C14H13NO5 (P-1) by r2SCAN+rVV10 -> energy offset between the first and second valence bands 0.01 eV
CaO (calcium oxide) (Cmcm) by r²SCAN -> energy offset between the first and second valence bands 0.09 eV
GaAl$_{3}$N$_{4}$ (Pm) by r²SCAN -> energy offset between the first and second valence bands 0.00 eV
Cu$_{2}$Cd$_{3}$P$_{10}$ (R3m) by r²SCAN -> energy offset between the first and second valence bands 0.00 eV